Computed values

formula  space group  functional  result
CuGe2As3  No. 9  HISS  unit cell volume (Z = 4) 519.4 Å³; volume per atom 21.64 Å³
Ti2S  No. 194  r²SCAN-L  unit cell volume 96.40 Å³; number of formula units Z 2; volume per atom 16.07 Å³
BiScSnO6  P2/c  r²SCAN+rVV10  unit cell volume (36 atoms) 441.7 Å³
tetragonal thallium monosulfide  No. 140  SCAN  unit cell volume 423.0 Å³; number of formula units Z 8
MnPt9Au2  No. 123  BEEF-vdW  unit cell volume 194.1 Å³; number of atoms in the cell 12; volume per atom 16.17 Å³
Rb2LiLuF6  No. 225  DFT-HSE06  unit cell volume (Z = 4) 626.8 Å³; volume per atom 15.67 Å³
rhodium (Rh)  No. 166  GFN1-xTB (tight binding)  unit cell volume (hexagonal axes, 9 atoms) 129.0 Å³
Rh2ZrS5  P-1  r²SCAN+rVV10  unit cell volume (80 atoms) 1480 Å³
MgCdTe2  No. 156  MACE-MPA-0+D3(BJ) (machine-learned potential)  unit cell volume 136.9 Å³; number of formula units Z 1
Sc2Ni2GaSi  No. 12  PET-OMat-S (machine-learned potential)  unit cell volume (Z = 2) 177.6 Å³
lanthanum yttrium oxide (LaYO3)  No. 156  DFT-PBEsol  unit cell volume 73.13 Å³; number of atoms in the cell 5; volume per atom 14.63 Å³
zinc-blende ZnS  No. 216  DFT (LDA)  unit cell volume (Z = 4) 148.3 Å³; volume per atom 18.54 Å³